Formula & Space group & System & Theory & Result \\
\hline
tetragonal NOTi$_{2}$ & P4/mmm & O 1s core level, reference: IrO2, in space group 136 & r²SCAN & binding energy below the Fermi energy 532.30 eV; core-level shift 2.30 eV; initial-state BE shift 1.84 eV; screening correction to the initial-state core-level shift 0.46 eV \\
C40 TaSi2 & P6422 & Si 2p core level, reference: silicon, in space group 227 & r²SCAN & binding energy below the Fermi energy 99.22 eV; core-level shift 0.43 eV; initial-state BE shift 0.75 eV; screening correction to the initial-state core-level shift -0.31 eV \\
cubic AlNbNi$_{2}$ & Fm$\bar{3}$m & Nb 3d core level, reference: niobium, in space group 229 & r²SCAN & binding energy below the Fermi energy 203.51 eV; core-level shift 1.21 eV; initial-state BE shift 1.27 eV; screening correction to the initial-state core-level shift -0.06 eV \\
hexagonal Al$_{3}$C$_{5}$Hf$_{3}$ & P6$_{3}$/mmc & Hf 4f core level, reference: hafnium, in space group 194 & r²SCAN & binding energy below the Fermi energy 14.46 eV; core-level shift 0.26 eV; initial-state BE shift -0.17 eV; screening correction to the initial-state core-level shift 0.44 eV \\
cubic Ga$_{3}$RuY & Pm$\bar{3}$m & Y 3d core level, reference: yttrium, in space group 194 & r²SCAN & binding energy below the Fermi energy 155.66 eV; core-level shift -0.14 eV; initial-state BE shift -0.54 eV; screening correction to the initial-state core-level shift 0.40 eV \\
orthorhombic LaPt & Cmcm & La 3d5/2 core level & HSE06 & binding energy below the Fermi energy 826.74 eV \\
orthorhombic dinickel germanide & Pnma & Ge 3d core level, reference: germanium, in space group 227 & r²SCAN & binding energy below the Fermi energy 29.05 eV; core-level shift -0.31 eV; initial-state BE shift 0.03 eV; screening correction to the initial-state core-level shift -0.34 eV \\
CsCl-type MnZn & - & Zn 2p core level, reference: zinc, in space group 194 & r²SCAN & binding energy below the Fermi energy 1021.64 eV; core-level shift -0.16 eV; initial-state BE shift -0.04 eV; screening correction to the initial-state core-level shift -0.12 eV \\